Simulation summary

At the DFT (r2SCAN) level, Co$_{2}$Ni$_{3}$Pd in R$\bar{3}$m shows a magnetic moment of 1.1 μB per atom.
At the DFT (r2SCAN) level, corundum-type Ti2O3 in R-3c shows a magnetic moment of 0.0 μB per atom.